* Hf5Hg [P4/mmm]: MS-PBEl formation energy -0.08 eV atom⁻¹
* Li2Ti2CoIrSi2 [P-4m2]: r2SCAN formation energy -0.74 eV atom⁻¹
* CsRb3K2As2 [P3m1]: r²SCAN+rVV10 formation energy -0.45 eV atom⁻¹
* Hf3ZrTi2N6 [P-6m2]: r2SCAN formation energy -1.82 eV atom⁻¹
* BaAg2HfSeS3 [P1]: rev-vdW-DF2 formation energy -1.19 eV atom⁻¹
* NpAmO3 [Pnma]: r²SCAN+U formation energy -3.34 eV atom⁻¹
* HoRuSi [Pnma]: r2SCAN formation energy -0.91 eV atom⁻¹
* Sr2Cu2SiGe5 [Amm2]: BLYP (remark: doubtful: it includes the strain energy of another functional's geometry) formation energy -0.23 eV atom⁻¹
* NaMnGe2O6 [C2/c]: r²SCAN+U formation energy -1.99 eV atom⁻¹
* NaCl-type BaSe: r²SCAN+rVV10 formation energy -2.40 eV atom⁻¹ [experiment: formation enthalpy = -89 kcal/mol (298.15 K)]
* Sr2MnZrO6 [Fm-3m]: r²SCAN+U formation energy -3.12 eV atom⁻¹
* MoReSe4 [P-6m2]: rev-vdW-DF2 formation energy -0.38 eV atom⁻¹
* Al2Se5 [I4/m]: LDA formation energy -0.58 eV atom⁻¹
* TlCd3Cl7 [C2/m]: r²SCAN+rVV10 formation energy -1.35 eV atom⁻¹
* Ti2Nb4Ni9 [Cm]: TM (remark: doubtful: it includes the strain energy of another functional's geometry) formation energy -0.17 eV atom⁻¹
* Sr5Ge3 [I4/mcm]: r2SCAN formation energy -0.66 eV atom⁻¹
* ZnInGeN3 [C2221]: r²SCAN+rVV10 formation energy -0.27 eV atom⁻¹
* Cs4NaMn3Br12 [Im-3m]: r²SCAN+U+rVV10 formation energy -1.61 eV atom⁻¹
* Ca2Ir3Pb [R-3m]: r2SCAN formation energy -0.34 eV atom⁻¹
* GdFe3(BO3)4 [R32]: r²SCANh formation energy -2.49 eV atom⁻¹
* ScAgCuSi [F-43m]: PET-MAD-S 1.6 (machine-learned potential) formation energy -0.18 eV atom⁻¹
* Ce3Ga3Ge2O10S3 [P-62c]: r²SCAN+D3 formation energy -2.38 eV atom⁻¹
* SrBe2N2 [I4/mcm]: r²SCAN+rVV10 formation energy -1.27 eV atom⁻¹
* Rb7InTe4 [R-3m]: r²SCAN+rVV10 formation energy -1.04 eV atom⁻¹